DFT results

Li4Sn2S5O in Cm / r2SCAN / unit cell volume 478.1 Å³ / number of atoms in the cell 24
HfNiGe in F-43m / PET-OMAD-S (machine-learned potential) / unit cell volume (Z = 4) 194.4 Å³ / volume per atom 16.20 Å³
BaTiV2O8 in P-3m1 / PBEsol / unit cell volume (12 atoms) 184.0 Å³
SrZr5O11 in P2_1/c / r²SCANh / unit cell volume (Z = 4) 989.4 Å³
hexagonal close-packed titanium / PBEsol / unit cell volume 33.44 Å³ / number of atoms in the cell 2
CaLi2AlS4 in I-42m / r2SCAN / unit cell volume (Z = 2) 313.8 Å³ / volume per atom 19.61 Å³
ordered In0.5Sc0.5N in C2/m / PET-OMAD-S (machine-learned potential) / unit cell volume (16 atoms) 190.0 Å³ / volume per atom 11.88 Å³
SnReS3Se in P3m1 / r²SCAN+D3(BJ) / unit cell volume 125.1 Å³ / number of formula units Z 1
PdCu4Sb in F-43m / HSE06 / unit cell volume 338.5 Å³ / number of atoms in the cell 24
rock-salt titanium nitride / PET-MAD-S 1.6 (machine-learned potential) / unit cell volume (8 atoms) 76.30 Å³
ordered GaAlSTe0.5Se1.5 in P1 / PBEsol / unit cell volume (10 atoms) 247.2 Å³ / volume per atom 24.72 Å³
Ni4BP in P4/mmm / r2SCAN / unit cell volume (6 atoms) 63.00 Å³